Simulation summary

Calculations on Mn8Be3B6 (manganese beryllium boride) [Cmmm] with PBEsol, quasi-harmonic to first order yield an αL (directional mean, 300 K, PBEsol) of 6.6 10⁻⁶/K, a mean linear CTE (300–1000 K, PBEsol) of 8.1 10⁻⁶/K, a Grüneisen γ (PBEsol, 300 K) of 1.16 and an αV BT (300 K, PBEsol) of 4.15 MPa/K.

Calculations on Al3Ga2SiSb4 [C2] with PBEsol, quasi-harmonic to first order yield an αL (directional mean, 300 K, PBEsol) of 4.4 10⁻⁶/K, a mean linear CTE (300–1000 K, PBEsol) of 5.2 10⁻⁶/K, a Grüneisen γ (PBEsol, 300 K) of 0.51 and an αV BT (300 K, PBEsol) of 0.72 MPa/K.

With PBEsol, quasi-harmonic to first order, we obtain for NbPtSi (niobium platinum silicide) [Pnma] an αL (directional mean, 300 K, PBEsol) of 7.8 10⁻⁶/K, a mean linear CTE (300–1000 K, PBEsol) of 8.4 10⁻⁶/K, a Grüneisen γ (PBEsol, 300 K) of 2.13 and an αV BT (300 K, PBEsol) of 5.39 MPa/K.

Calculations on intermetallic PaRe2 [I41/amd] with PBEsol, quasi-harmonic to first order yield an αL (directional mean, 300 K, PBEsol) of 4.7 10⁻⁶/K, a mean linear CTE (300–1000 K, PBEsol) of 4.9 10⁻⁶/K and a Grüneisen γ (PBEsol, 300 K) of 1.48.

With PBEsol, quasi-harmonic to first order, we obtain for Ba2CoNbO6 (barium cobalt niobium oxide) [Fm-3m] an αL (directional mean, 300 K, PBEsol) of 9.2 10⁻⁶/K, a mean linear CTE (300–1000 K, PBEsol) of 10.7 10⁻⁶/K and a Grüneisen γ (PBEsol, 300 K) of 1.76.

With PBEsol, quasi-harmonic to first order, we obtain for intermetallic Ca3Mg [Pm-3m] an αL (directional mean, 300 K, PBEsol) of 23.3 10⁻⁶/K and a Grüneisen γ (PBEsol, 300 K) of 1.24.

With PBEsol, quasi-harmonic to first order, we obtain for KAcPoTe [P-6m2] an αL (directional mean, 300 K, PBEsol) of 19.4 10⁻⁶/K and a Grüneisen γ (PBEsol, 300 K) of 1.35.

Calculations on intermetallic HfAuAl [F-43m] with PBEsol, quasi-harmonic to first order yield an αL (directional mean, 300 K, PBEsol) of 7.4 10⁻⁶/K, a mean linear CTE (300–1000 K, PBEsol) of 7.7 10⁻⁶/K, a Grüneisen γ (PBEsol, 300 K) of 1.52 and an αV BT (300 K, PBEsol) of 2.94 MPa/K.

Calculations on WPdP8 (tungsten palladium phosphide) [P-31c] with PBEsol, quasi-harmonic to first order yield an αL (directional mean, 300 K, PBEsol) of 6.6 10⁻⁶/K, a mean linear CTE (300–1000 K, PBEsol) of 7.4 10⁻⁶/K, a Grüneisen γ (PBEsol, 300 K) of 1.34 and an αV BT (300 K, PBEsol) of 3.12 MPa/K.

Calculations on K3W4O12 (potassium tungsten oxide) [P4/mmm] with PBEsol, quasi-harmonic to first order yield an αL (directional mean, 300 K, PBEsol) of 4.7 10⁻⁶/K, a mean linear CTE (300–1000 K, PBEsol) of 6.0 10⁻⁶/K and a Grüneisen γ (PBEsol, 300 K) of 1.20.

With PBEsol, quasi-harmonic to first order, we obtain for Cu2P (copper phosphide) [Fm-3m] an αL (directional mean, 300 K, PBEsol) of 15.0 10⁻⁶/K, a mean linear CTE (300–1000 K, PBEsol) of 16.0 10⁻⁶/K, a Grüneisen γ (PBEsol, 300 K) of 2.10 and an αV BT (300 K, PBEsol) of 6.12 MPa/K.

Calculations on Nb2Zr3Si3B [P63/mcm] with PBEsol, quasi-harmonic to first order yield an αL (directional mean, 300 K, PBEsol) of 6.2 10⁻⁶/K, a mean linear CTE (300–1000 K, PBEsol) of 6.9 10⁻⁶/K, a Grüneisen γ (PBEsol, 300 K) of 1.44 and an αV BT (300 K, PBEsol) of 3.25 MPa/K.